Calculated properties

- Nb5Pb3 (Cmmm): PBEsol cell volume 317.1 Å³, number of formula units Z 2, volume per atom 19.82 Å³